At the r2SCAN with independent particles and HSE06's gap, at 589 nm level, triclinic SrHgB2O5 in P-1 (gap: HSE06, wavelength: 589, thickness: 500) shows a real part of the refractive index at 589 nm (provided the direct gap exceeds the photon energy) of 1.77 and a birefringence at 589 nm (if below the direct band gap) of 0.207.